Computed values

compound & space group & method & result \\
\hline
K$_{2}$TiOS$_{2}$ & No. 15 & r²SCAN+rVV10 & unit cell volume 530.9 Å³; number of formula units Z 4; volume per atom 22.12 Å³ \\
In4BAs4Sb & R3m & SevenNet-0 (machine-learned potential) & unit cell volume (hexagonal axes) 823.8 Å³; number of atoms in the cell 30 \\
Pt$_5$ScSb & P4/mmm & MACE-MPA-0 (machine-learned potential) & unit cell volume 123.8 Å³; number of atoms in the cell 7 \\
AgAu$_3$Ti$_2$ & P4mm & PET-OMat-S (machine-learned potential) & unit cell volume 102.9 Å³; number of formula units Z 1 \\